According to rev-vdW-DF2, HfSn2S4Se2 (P-3m1) has a unit-cell volume of 215.7 Å³, a number of atoms in the cell of 9 and a volume per atom of 23.97 Å³.
At the LDA level, InPS<sub>3</sub> (Immm, orthorhombic) (remark: doubtful: it relaxed to a cell whose proportions differ from the given one's by over 8%) shows a unit cell volume of 424.4 Å³ and a number of atoms in the cell of 20.
According to r2SCAN, Fr<sub>3</sub>Be<sub>2</sub>F<sub>8</sub> (R-3m, rhombohedral) has a cell volume V (hexagonal axes) of 751.9 Å³, a number of formula units Z of 3 and a volume per atom of 19.28 Å³.
At the r2SCAN level, Ba2PtAu3 (Pmm2) shows a unit cell volume of 166.9 Å³ and a number of formula units Z of 1.
According to r2SCAN, FeAl<sub>6</sub>Ge<sub>2</sub> (P-62m, hexagonal) has a conventional cell volume of 142.1 Å³, a number of formula units Z of 1 and a volume per atom of 15.79 Å³.
According to r2SCAN, high-pressure δ-V<sub>2</sub>O<sub>5</sub> has a conventional cell volume of 285.6 Å³ and a number of formula units Z of 4.
According to PBE0, BaCuTeF (P4/nmm) has a conventional cell volume (Z = 2) of 185.9 Å³ and a volume per atom of 23.24 Å³.
According to r2SCAN+rVV10, BeCN<sub>2</sub> (Cmc2<sub>1</sub>, orthorhombic) has a unit cell volume (Z = 4) of 119.8 Å³.
According to r2SCAN, ScAu<sub>2</sub>FeO<sub>4</sub> (C2/m, monoclinic) has a conventional cell volume of 210.5 Å³ and a number of formula units Z of 2.
According to r2SCAN, TiTa2Mn (P4/mmm) has a unit cell volume of 63.16 Å³ and a number of formula units Z of 1.
At the PET-OMat-S (machine-learned potential) level, WSi (P-6m2, hexagonal) shows a conventional cell volume of 29.80 Å³ and a number of atoms in the cell of 2.
According to HSE06, Ru<sub>4</sub>Al<sub>3</sub>Sn (Pmmm, orthorhombic) has a volume of the conventional unit cell (Z = 1) of 111.4 Å³.